We ran DFT (r2SCAN) on rhombohedral Mo3 Ni2 V3 (R32) and found that its density of states N(E) averaged over approximately E_F ± 0.4 eV is 1.041 states/eV per atom, its spin polarization P close to the Fermi level is 9.02 % and its maximum atom-resolved spin moment is 0.533 Bohr magnetons. When tetragonal Al9 Ba1 Pt2 (I41/amd) is calculated with DFT (r2SCAN), the interband part of Im ε(ω) at a photon energy of 0.5 eV is 111, the interband part of Im ε(ω) at a photon energy of 0.75 eV is 59, the interband part of Im ε(ω) at a photon energy of 1 eV is 48, the interband part of Im ε(ω) at a photon energy of 1.25 eV is 43, the interband part of Im ε(ω) at a photon energy of 1.5 eV is 34 and the interband part of Im ε(ω) at a photon energy of 2 eV is 25. When orthorhombic Ge1 Pb2 Te3 (Immm) is calculated with SOGGA (remark: doubtful: the gap is so narrow that the bands may be inverted), the harmonic mean of the directional hole effective masses is 0.294 m₀. We ran DFT (r2SCAN) on hexagonal Li1 Nb1 Se1 Te1 (P63mc) and found that its modulus of rigidity (G) is 39 GPa and its elastic modulus is 95 GPa. In experiments on Bi2O3 (α, P21/c), the Debye temperature is 316 K. When HP-Bi2O3 (P31c) is calculated with DFT (r2SCAN), the B/G is 1.27, the speed of sound (longitudinal) is 2.97 km/s, the shear sound velocity is 1.84 km/s, the mean acoustic wave velocity is 2.03 km/s, the Debye temperature is 240 K and the κ_L,min is 0.58 W/mK. When monoclinic Bi3 Pd8 Te1 (Cm) is calculated with DFT (r2SCAN), the Pd-4d N(E_F) per eV per Pd atom is 0.36, the Bi-6s N(E_F) per eV per Bi atom is 0.049, the Bi-6p N(E_F) per eV per Bi atom is 0.60, the Te-5s N(E_F) per eV per Te atom is 0.065 and the Te-5p N(E_F) per eV per Te atom is 0.49. We ran HSE06+D3 on rhombohedral Bi2 S4 Sr3 Te2 (R-3m) (remark: with a line 90% as strong at 204 cm⁻¹) and found that its ν (strongest IR line, HSE06) is 188 cm-1. When CaLa2Te4 (I-42d) is calculated with r²SCAN+rVV10, the bulk modulus K is 48 GPa. When monoclinic Br7 S1 Ta3 (Cm) is calculated with r²SCAN and r²SCAN+rVV10 (remark: signs depend on the cell's orientation), the electronic term of the EO tensor element r33 is -13.3 pm/V, the electronic term of the EO tensor element r51 is 1.76 pm/V, the electronic term of the EO tensor element r13 is 1.18 pm/V, the electronic term of the EO tensor element r31 is 1.24 pm/V, the electronic term of the EO tensor element r11 is 1.00 pm/V and the electronic term of the EO tensor element r42 is -0.06 pm/V. We ran DFT (r2SCAN) on TiVSb (P-3m1) and found that its bulk modulus K is 104 GPa. When tetragonal Ag3 Ga1 Mg4 (P4/mmm) is calculated with rVV10 (remark: doubtful: it includes the strain energy of another functional's geometry), the formation energy is -0.21 eV per atom. When Co4GeAs3 (Pm) is calculated with DFT (r2SCAN), the single-crystal elastic constant C46 is 0.0 GPa.